Calculated properties

Task: estimate the r²SCAN result for La3Cu2Sn7 in Cmmm.
Answer: ΔH_f -0.6 eV per atom

Task: estimate the r²SCAN+rVV10 result for AgLa6Te5 in C2/m.
Answer: average volume per atom 33 Å³ per atom

Q: What does TASK give for NaAlS2 in I-42d?
A: The conduction-band effective mass is 0.59 m_e.

Q: What does HLE16 give for Mg2SiTe4 in I-42m?
A: The ε_∞ (isotropic average) is 4.913 and the isotropically averaged refractive index n(λ → ∞) is 2.216.

Q: What does r²SCAN shifted to the HSE06 gap give for As2BaO8Pt in C2/m?
A: The photon energy hν at the 1 per micron onset of direct absorption is 4.43 eV, the calculated absorption onset relative to the band gap is 1.10 eV, the photon energy hν at the 10 per micron onset of direct absorption is 5.07 eV, the α_direct at λ = 589 nm is 0.00 per μm and the photovoltaic efficiency limit of a 0.5 μm film from direct optical transitions is 0.1 %.

Q: What does r²SCAN+rVV10 give for Immm RbO(001) on P4/mmm K2PdCl4(201)?
A: The work of separation per unit area is 0.46 J/m², the shortest distance across the interface is 2.54 Å and the dipole potential step across the interface is -2.91 eV.

Q: What does r²SCAN give for AuC2Y3 in P63/mmc?
A: The worst-axis ρ_0λ is 786 ×10⁻¹⁶ Ω m².

Q: What does r²SCAN give for AlLaNiPt in R3m?
A: The elastic tensor component C11 is 164 GPa, the elastic tensor component C12 is 67.4 GPa, the elastic tensor component C13 is 70.6 GPa, the elastic tensor component C33 is 130 GPa, the elastic tensor component C44 is 20.5 GPa and the elastic tensor component C14 is -6.9 GPa.

Task: estimate the r²SCAN result for HfNi4Sb4Zr2 in P-42m.
Answer: ρ 8.14 g cm⁻³, decomposition energy (negative if stable) 24 meV per atom and cohesive energy (E_coh) 4.92 eV per atom

Task: estimate the r²SCAN result for C2FeY2 in C2/m.
Answer: compression modulus 100 GPa

Task: estimate the HSE06 result for a Se atom occupying an O site (Se(O)) in melt-quenched amorphous In2O3 (arithmetic mean over sites) (remark: this method failed its lab check; a learned potential made the glass).
Answer: effective correlation energy U for charge state +1 -1.17 eV

Q: What does N12 give for Cd2ZnZr2 in I4/mmm?
A: The electronic density of states near the Fermi level (within about 0.2 eV) is 0.705 states/eV per atom.

Q: What does r²SCAN+U shifted to the HSE06 gap give for FeO10P2V2 in P21/c?
A: The n_b(589 nm) is 1.95, the refractive index at 589 nm for light polarized at 17° to a is 1.95 and the refractive index (589 nm, 17° from c) is 2.29.

Task: estimate the r²SCAN result for Ga4Mg7(30-32) surface in P-6m2.
Answer: γ_surf 0.8 J/m²

Q: What does HSE06+SOC give for electrons in ZnGaAlSe4 in I-4?
A: The peak thermoelectric power factor per relaxation time at 300 K is 2.9 ×10¹⁰ W/(m K² s), the peak thermoelectric power factor per relaxation time at 600 K is 13 ×10¹⁰ W/(m K² s) and the peak thermoelectric power factor per relaxation time at 900 K is 31 ×10¹⁰ W/(m K² s).

Q: What does r²SCAN give for CaNi2P2 in I4/mmm?
A: The plasma frequency along the a axis is 4.4 eV and the c-axis plasma frequency is 5.3 eV.